When orthorhombic RbK₂Fe₂S₄ (rubidium potassium iron sulfide) in Cmcm is calculated with r2SCAN, the magnetic moment is 0.00 μB per formula unit.